Ag₃Co₄ [R3̄m] was studied in PBEsol+DMFT, where its linear specific heat coefficient γ equals 104.72 mJ/(mol K²). PdRh [I4₁/amd] (+2% uniaxial deformation along [001]) was studied in PBEsol+DMFT, where its linear specific heat coefficient γ equals 11.012 mJ/(mol K²). Within PBEsol+DMFT, NiRh₃ [P6₃/mmc] (external pressure of 8 GPa) is found to have a linear specific heat coefficient γ of 34.748 mJ/(mol K²). Co4Cu [R-3m] was studied in PBEsol+DMFT, where its linear specific heat coefficient γ equals 53.05 mJ/(mol K²). Within PBEsol+DMFT, Co₂Ga₅Ru₃ [R3̄m] (in the unit cell of Ru₃Co₂Al₅) is found to have a linear specific heat coefficient γ of 12.86 mJ/(mol K²). NTaTi [P4/nmm] was studied in PBEsol+DMFT, where its linear specific heat coefficient γ equals 8.460 mJ/(mol K²). A (110)-oriented surface of Co₄RuZr₅ [P4/mmm] (4.5 Å slab) was studied in PBEsol+DMFT, where its linear specific heat coefficient γ equals 27.11 mJ/(mol K²). Within PBEsol+DMFT, Fe₄MoTa [P3̄m1] (ε_biax = +1.2% in the (0001) plane) is found to have a linear specific heat coefficient γ of 33.114 mJ/(mol K²). NbB3 [R-3m] was studied in PBEsol+DMFT, where its linear specific heat coefficient γ equals 4.104 mJ/(mol K²). Within PBEsol+DMFT, Cu₃Mg₂S₄Te [R3m] (-3% uniaxial deformation along [0001]) is found to have a linear specific heat coefficient γ of 14.47 mJ/(mol K²). Within PBEsol+DMFT, AuNi₉Sn₂ [P4/mmm] is found to have a linear specific heat coefficient γ of 72.08 mJ/(mol K²). A (001)-oriented surface of As₂MgNi₄ [P4₂/mnm] (3.7 Å slab) was studied in PBEsol+DMFT, where its linear specific heat coefficient γ equals 31.038 mJ/(mol K²). Within PBEsol+DMFT, SmNi2Sb2 [P4/nmm] (remark: not the ground state) is found to have a linear specific heat coefficient γ of 6.315 mJ/(mol K²). A (112̄0)-oriented surface of CoS₆Ti₃ [R3̄] (5.7 Å slab) was studied in PBEsol+DMFT, where its linear specific heat coefficient γ equals 38.79 mJ/(mol K²). Within PBEsol+DMFT, GaSe₄V [Pnc2] is found to have a linear specific heat coefficient γ of 5.946 mJ/(mol K²). Ga₂Ni₂Pb [P6₃/mmc] (in the unit cell of Pt₂PbGa₂) was studied in PBEsol+DMFT, where its linear specific heat coefficient γ equals 7.210 mJ/(mol K²). CoFeNbSi [F4̄3m] was studied in PBEsol+DMFT, where its linear specific heat coefficient γ equals 33.420 mJ/(mol K²). CoGeSTe [Cm] was studied in PBEsol+DMFT, where its linear specific heat coefficient γ equals 6.644 mJ/(mol K²). A (100)-oriented surface of AlNi₄Zn [C2/m] (3.8 Å slab) was studied in PBEsol+DMFT, where its linear specific heat coefficient γ equals 34.902 mJ/(mol K²). NbPd [P4/mmm] was studied in PBEsol+DMFT, where its linear specific heat coefficient γ equals 4.200 mJ/(mol K²). rhombohedral CuLaO₃ ((0001) biaxial strain, ε_∥ = +1%, ε_⊥ = 0) was studied in PBEsol+DMFT, where its linear specific heat coefficient γ equals 3.815 mJ/(mol K²). Within PBEsol+DMFT, Mn₃TaTi₂ [P4/mmm] is found to have a linear specific heat coefficient γ of 14.496 mJ/(mol K²). Within PBEsol+DMFT, BaNiSn₃ [I4mm] ((001) biaxial strain, ε_∥ = +2%, ε_⊥ = 0) is found to have a linear specific heat coefficient γ of 5.050 mJ/(mol K²). A (101̄0)-oriented film of Ge₂LaMgPd₂ (~8 Å thick, indexed on the ordered crystal's axes) was studied in PBEsol+DMFT, where its linear specific heat coefficient γ equals 7.374 mJ/(mol K²). trinickel diselenide (Ni3Se2) [Cmcm] was studied in PBEsol+DMFT, where its linear specific heat coefficient γ equals 13.865 mJ/(mol K²). Au₃Pd [I4/mmm] was studied in PBEsol+DMFT, where its linear specific heat coefficient γ equals 2.732 mJ/(mol K²). Within PBEsol+DMFT, Co7Au [Fm-3m] is found to have a linear specific heat coefficient γ of 209.52 mJ/(mol K²). InMoIr2 [P4/mmm] was studied in PBEsol+DMFT, where its linear specific heat coefficient γ equals 5.008 mJ/(mol K²). Within PBEsol+DMFT, Cu₄NbPt [F4̄3m] is found to have a linear specific heat coefficient γ of 10.332 mJ/(mol K²). Within PBEsol+DMFT, Mo₂Si [I4/mmm] is found to have a linear specific heat coefficient γ of 4.731 mJ/(mol K²). Sc3Pd2Au [P4/mmm] was studied in PBEsol+DMFT, where its linear specific heat coefficient γ equals 10.236 mJ/(mol K²). Al₄Mn [I4/m] was studied in PBEsol+DMFT, where its linear specific heat coefficient γ equals 50.55 mJ/(mol K²).